Calculated properties

Within DFT (r2SCAN), a slab cut parallel to the (110) plane of HgZnS2 (≈8-Å-thick layer with the outermost S substituted by Se, indices in the ordered crystal's lattice basis) is found to have an E_vac − E_VBM of 5.9 eV.
A two-dimensional (2D) nanosheet of PtSSe was studied in MS0 (remark: doubtful), where its E_vac − E_VBM equals 5.9 eV.